Calculated properties

zinc-blende SiGe (space group F-43m), P on Ge's site next to P on Ge's site, an ordered alloy
functional: r2SCAN
remark: P_Ge–P_Ge can rearrange into a lower defect
lowest energy found relative to the nearest pair (charge +2, 5.55 Å apart): -0.13 eV

cubic Sc2O3 (space group Ia-3), Al on Sc's site next to a vacancy of O
functional: r2SCAN
lowest energy found relative to the nearest pair (charge +2, 4.65 Å apart): 0.89 eV
lowest energy found relative to the nearest pair (charge +2, 4.8 Å apart): 0.41 eV

IGZO (space group #10), Si–Sn defect pair (Si$_{\mathrm{Ga}}$–Sn$_{\mathrm{In}}$), compositionally ordered alloy
functional: r2SCAN
lowest energy found relative to the nearest pair (charge +2, 4.9 Å apart): -0.10 eV
lowest energy found relative to the nearest pair (charge +2, 4.91 Å apart): -0.08 eV

β-gallium oxide, Be–Ge defect pair (Be$_{\mathrm{Ga}}$–Ge$_{\mathrm{Ga}}$)
functional: r2SCAN
lowest energy found relative to the nearest pair (charge 0, 4.34 Å apart): 0.16 eV